Within PET-OMAD-S (machine-learned potential), PdSiZr (space group F-43m, cubic) is found to have a bulk modulus of 139 GPa.